Ti7NiC5 (space group Cmcm) by r2SCAN → ⟨V_Bader⟩(Ti) 8.9 Å^3, ⟨V_Bader⟩(Ni) 20.2 Å^3, ⟨V_Bader⟩(C) 12.9 Å^3
tetragonal Pd6AuZn2 (space group P4_2/mnm) by r2SCAN → ⟨V_Bader⟩(Pd) 15.6 Å^3, ⟨V_Bader⟩(Au) 17.7 Å^3, ⟨V_Bader⟩(Zn) 11.3 Å^3
tetragonal CaRh2Ga2 (space group P4/mbm) by r2SCAN → ⟨V_Bader⟩(Ca) 12.4 Å^3, ⟨V_Bader⟩(Rh) 20.4 Å^3, ⟨V_Bader⟩(Ga) 13.5 Å^3
cubic MnAgZn2 (space group Fm-3m) by r2SCAN → ⟨V_Bader⟩(Mn) 13.2 Å^3, ⟨V_Bader⟩(Ag) 18.1 Å^3, ⟨V_Bader⟩(Zn) 14.2 Å^3
Ni3Pd2Pt3 (space group Pmmm) by r2SCAN → ⟨V_Bader⟩(Ni) 10.5 Å^3, ⟨V_Bader⟩(Pd) 14.2 Å^3, ⟨V_Bader⟩(Pt) 16.5 Å^3
orthorhombic Ba2SrWN4 (space group Pmn2_1) by r2SCAN → ⟨V_Bader⟩(Ba) 28.2 Å^3, ⟨V_Bader⟩(Sr) 20.4 Å^3, ⟨V_Bader⟩(W) 13.5 Å^3, ⟨V_Bader⟩(N) 20.3 Å^3
Zn (space group P63/mmc) by r2SCAN → ⟨V_Bader⟩(Zn) 14.7 Å^3
rhombohedral aluminium monotelluride (space group R3m) by r²SCAN+rVV10 → ⟨V_Bader⟩(Al) 11.7 Å^3, ⟨V_Bader⟩(Te) 47.6 Å^3